Computed values

According to DFT-PBE, Al$_6$CrHf in Cmmm has a highest magnetic moment on any atom of 1.46 Bohr magnetons, a magnetic polarization J of 0.10 T, an absolute spin polarisation at the Fermi level of 14 % and an energy by which FM order is favored over the best competing order of 4 meV per magnetic atom.

At the r2SCAN+rVV10 level, GdI$_2$ in P2/c shows a highest magnetic moment on any atom of 7.29 Bohr magnetons, a magnetic polarization J of 0.00 T, an absolute spin polarisation at the Fermi level of 0.0 % and an energy by which FM order is favored over the best competing order of -6 meV per magnetic atom. In the lab, GdI2 (P63/mmc) shows a saturation moment per atom of 2.44 μB (bulk).